Simulation summary

We ran spin-polarised G0W0@HSE06 on FeZnO2 (Fdd2) (start: HSE06) and found that its energy of the lowest unoccupied d state relative to the CBM (G0W0 on HSE06) is 3.00 eV.